tetragonal Ga2RuCo [P4/mmm, tetragonal] / r2SCAN / N(E_F): 0.43 per eV per atom